Computed values

With DFT-r2SCAN, we obtain for Co₂NiRh (I4̄m2) a bulk elastic modulus of 220 GPa. Calculations on Sc4GeSiC (Cmcm) with DFT-r2SCAN yield a bulk elastic modulus of 98 GPa. With r²SCAN with HSE06 band edges, we obtain for interstitial Ca in CaTa2O(P4O13)(P2O7) (C2/m) (in the growth that favours it most) (remark: further charges may be stable) a formation energy (charge +2, Fermi level at VBM) of -4.98 eV and a formation energy (charge +1, Fermi level at VBM) of -1.42 eV. With r²SCAN+U+rVV10 shifted to the HSE06 gap, we obtain for FeUBr₆ (C2/m) a refractive index n along [010] at λ = 589 nm of 1.95, a n at 589 nm along the indicatrix axis 47° from the crystallographic c axis of 2.05 and a refractive index for 589 nm light polarised at an angle of 28° to the a-axis of 2.06. With r²SCAN + SOC, we obtain for electron transport in La₂OTe₂ (Ibam) (remark: The undoped crystal's own electrons and holes change the coefficient by 10 μV/K or more up to 10¹⁸ per cm³ at 600 K and up to 10¹⁹ at 900 K, and the second set's often at heavier doping and lower temperature too. Those values hang on the gap, and on giving electrons and holes the same relaxation time. r2SCAN usually makes a gap too narrow. HSE06 gives these bands a gap of 0.59 eV) a S (300 K, doping 1e+18 cm⁻³) of -379 μV/K, a S (300 K, doping 1e+19 cm⁻³) of -192 μV/K and a S (300 K, doping 1e+20 cm⁻³) of -59 μV/K. Calculations on Cu2GeS3 (Imm2) with r²SCAN + SOC (remark: The undoped crystal's own electrons and holes change the coefficient by 10 μV/K or more up to 10²⁰ per cm³ at 300 K, up to 10²⁰ at 600 K and up to 10²¹ at 900 K, and the second set's often at heavier doping and lower temperature too. Those values, of which some even have their sign reversed, hang on the overlap, and on giving electrons and holes the same relaxation time. r2SCAN can close a real gap. HSE06 gives these bands a gap of 0.65 eV) yield a ratio of electrical conductivity to relaxation time at 300 K without doping of 3.5 ×10¹⁸ per Ω m s, a ratio of electrical conductivity to relaxation time at 600 K without doping of 8.0 ×10¹⁸ per Ω m s and a ratio of electrical conductivity to relaxation time at 900 K without doping of 13 ×10¹⁸ per Ω m s. With derived from ABINIT (r²SCAN) and from the RPA on formation and cohesion (on r²SCAN's orbitals), we obtain for half-Heusler LiAlGe a RPA formation energy minus that of the density functional of -0.033 eV atom⁻¹. With DFT-PBEsol, we obtain for dhcp palladium (uniaxial ε_[112̄0] = +1.6%, ε⊥ = 0) (remark: without LO-TO splitting) a top zone-centre optical mode of 223 1/cm. With r²SCAN+rVV10 with HSE06 band edges, we obtain for Al_Zn in BaCaZnP₂ (Cmc2₁) (growth conditions giving the lowest defect formation energy) a formation energy with the Fermi level at midgap of -0.24 eV. Calculations on Zr₂InN(0001) on top of barium orthoplumbate (001) with r²SCAN+rVV10 yield a smallest cross-interface atomic separation of 1.92 Å and an interface dipole potential of 2.30 eV. Calculations on HoBi₂O₄I (P4/mmm) with DFT-HSE06 yield a largest atomic spin magnetic moment of 3.932 μB. With WC, we obtain for YPtAg₂ (I4/mmm) (remark: doubtful: it includes the strain energy of another functional's geometry) a formation enthalpy of -0.6 eV atom⁻¹.